{"formula": "PbFe2F8", "sg": "I-42m", "xc": "r2SCAN+U shifted to the HSE06 gap", "long-wavelength refractive index": 1.68, "high-frequency dielectric constant": 2.83, "refractive index at 589 nm": 1.72, "Δn (long-wavelength limit)": 0.012, "birefringence value (Δn) at λ = 589 nm": 0.012, "Abbe number (νd)": 29}
{"formula": "NdBi2O4Cl", "sg": "P4/mmm", "xc": "r2SCAN shifted to the HSE06 gap", "long-wavelength refractive index": 2.23, "high-frequency dielectric constant": 4.96, "refractive index at 589 nm": 2.32, "Δn (long-wavelength limit)": 0.106, "birefringence value (Δn) at λ = 589 nm": 0.105, "photon energy hν at the 1 per micron onset of direct absorption [eV]": 2.89}